DFT results

As3 Ga1 La2 Pd4 [P-4m2, No. 115] by r2SCAN meta-GGA => C_abs/V of a small sphere in water (400–700 nm) 20 μm²/μm³, C_abs/V of a small sphere in water (700–1350 nm) 8.2 μm²/μm³